First-principles data

We ran r2SCAN meta-GGA on orthorhombic Ac2 Mg1 Mn1 S5 (space group Cmc21, no. 36) and found that its net magnetization is 0.00 μ_B/atom. When trigonal N1 Ti9 (space group P-3m1, no. 164) is calculated with r2SCAN meta-GGA, the net magnetization is 0.00 μ_B/atom.